Computed values

MgNi2O3 (Immm, orthorhombic) was studied in HSE06 (on a learned potential's structures, which DFT didn't relax again where its forces were small, with any size correction from that potential's own relaxations, and in HSE06's lattice), where its migration barrier for interstitial Cu along the easiest path, by HSE06 equals 0.18 eV.